Simulation summary

Within DFT-LDA, mercury hydride (Hg<sub>2</sub>H) (P-3m1) is found to have a conventional cell volume of 49.41 Å³ and a number of formula units Z of 1.